Calculated properties

Calculations on Li₂S₆Ti₃ [C2/m] with HSE06 hybrid DFT yield a theoretical VBM–CBM gap of 0.6 eV.
With GW (G0W0 from HSE06), we obtain for BiCuOTe [P4/nmm] a QP renormalization factor Z_VBM of 0.77 and a QP weight at the CBM of 0.79.